{"compound": "magnesium zirconium nitride MgZr₆N", "space_group": "P1̄", "system": "(121̄) facet, top layer Zr, then MgZr₄N", "method": "DFT (r2SCAN)", "surface formation energy [J m-2]": 1.54}
{"compound": "zinc nickel oxide ZnNi₂O₄", "space_group": "I4₁/a", "system": "(110) facet", "method": "DFT (r2SCAN)", "surface formation energy [J m-2]": 1.21}
{"compound": "InAl3As3Sb", "space_group": "Cm", "system": "(010) surface, 4.2 Å film", "method": "r2SCAN+D3(BJ)", "remark": "doubtful: it includes the strain energy of another functional's geometry", "surface formation energy [J m-2]": 0.68}
{"compound": "Tm3GaN", "space_group": "Pm-3m", "system": "(110) surface", "method": "DFT (r2SCAN)", "surface formation energy [J m-2]": 1.45}